When ordered CdSe$_{0.25}$S$_{0.75}$ [Pm-3m, #221] is calculated with PET-OMat-S (machine-learned potential), the unit cell volume (8 atoms) is 172.8 Å³.
When BaSrRhH$_{5}$ [Imm2, #44] is calculated with DFT (PBEsol), the cell volume (Z = 2) is 233.2 Å³ and the volume per atom is 14.58 Å³.
When AgAu$_{2}$BiO [P-1, #2] is calculated with r2SCAN+rVV10, the unit cell volume (60 atoms) is 1129 Å³.
We ran PET-OMAD-S (machine-learned potential) on Sr$_{2}$AgCd [Amm2, #38] and found that its unit cell volume is 258.4 Å³ and its number of formula units Z is 2.
When zinc-blende lithium fluoride is calculated with r2SCAN+rVV10, the cell volume is 78.08 Å³ and the number of atoms in the cell is 8.
When K2CoO3 [Cmce] is calculated with HSE06 hybrid DFT, the unit-cell volume is 829.4 Å³ and the number of formula units Z is 8.
When GdPdBi [F-43m, #216] is calculated with DFT (PBEsol), the unit cell volume is 296.0 Å³ and the number of atoms in the cell is 12.
We ran HSE06 hybrid DFT on SrPt$_{7}$(SO$_{4}$)$_{8}$ [P-1, #2] and found that its volume of the unit cell is 742.1 Å³, its number of formula units Z is 1 and its volume per atom is 15.46 Å³.